{"compound": "Ti3Fe3GaSi2", "space_group": "P-62m", "method": "r2SCAN", "net moment [μB/formula unit]": 0.00}
{"compound": "CdFeTe2", "space_group": "P-4m2, no. 115", "method": "PBEsol", "total magnetic moment [μB/formula unit]": 0.00}
{"compound": "Bi3InSe6", "space_group": "P21/m", "method": "r²SCAN+rVV10", "magnetic moment per formula unit [μB]": 0.00}
{"compound": "ThCo2Al10", "space_group": "Cmcm, no. 63", "method": "r2SCAN", "net magnetic moment [μB/formula unit]": 0.00}
{"compound": "Cu2BiO4", "space_group": "I4_1/a, no. 88", "method": "HSE03", "remark": "other calculations of this phase find no net moment", "total spin moment [μB/formula unit]": 1.00}
{"compound": "calcite-type VBO3", "space_group": "R-3c, no. 167", "method": "HSE06", "total spin moment [μB/formula unit]": 2.0}
{"compound": "ZrGe7", "space_group": "Pmma", "method": "r2SCAN", "magnetic moment per formula unit [μB]": 0.00}
{"compound": "La2Mg", "space_group": "I4/mmm, no. 139", "method": "PBE", "total spin moment per formula unit [μB]": 0.4}
{"compound": "YGe3", "space_group": "Cmcm, no. 63", "method": "r2SCAN", "total magnetic moment [μB/formula unit]": 0.00}
{"compound": "NaLi2MnAl3O7", "space_group": "R3m, no. 160", "method": "r²SCAN+U", "total magnetic moment [μB per formula unit]": 0.00}
{"compound": "LaYNi10", "space_group": "Pmmm, no. 47", "method": "r2SCAN", "total spin moment [μB per formula unit]": 3.62}
{"compound": "K4Ta3NbO12", "space_group": "Amm2, no. 38", "method": "r2SCAN", "magnetic moment per formula unit [μB]": 0.00}
{"compound": "Sc2BiAs", "space_group": "R-3m", "method": "r²SCAN+rVV10", "magnetic moment per formula unit [μB]": 0.00}
{"compound": "HfTaSi2", "space_group": "P21/m", "method": "r2SCAN", "magnetic moment [μB per formula unit]": 0.00}
{"compound": "Li4Mn3SnO8", "space_group": "C2/m", "method": "r²SCAN+U", "magnetic moment [μB per formula unit]": 0.00}
{"compound": "PbSnCl2", "space_group": "R-3m, no. 166", "method": "r²SCAN+rVV10", "magnetic moment per formula unit [μB]": 0.00}
{"compound": "Sr3Ni2Ga3", "space_group": "C2/m", "method": "r2SCAN", "magnetic moment [μB/formula unit]": 0.00}
{"compound": "Mn2Rh3As", "space_group": "P-3m1, no. 164", "method": "PBEsol+SOC", "net moment [μB/formula unit]": 9.50}
{"compound": "Ca6MgGa5", "space_group": "Cmmm", "method": "r2SCAN", "total spin moment [μB/formula unit]": 0.00}
{"compound": "Mn2PtNi9", "space_group": "P-3m1", "method": "HSE06", "remark": "another spin order may be lower", "total spin moment per formula unit [μB]": 16.80}
{"compound": "clinopyroxene CaMgSi2O6", "method": "r2SCAN", "total spin moment per formula unit [μB]": 0.00}
{"compound": "TiTaMoCo", "space_group": "Imm2, no. 44", "method": "vdW-DF-cx", "remark": "another spin order may be lower", "total magnetic moment [μB per formula unit]": 0.92}
{"compound": "K7PuB48", "space_group": "Pm-3m, no. 221", "method": "r2SCAN", "magnetic moment [μB/formula unit]": 0.00}
{"compound": "CsZr4Si4Te4", "space_group": "Cmmm, no. 65", "method": "r²SCAN+rVV10", "total magnetic moment [μB per formula unit]": 0.00}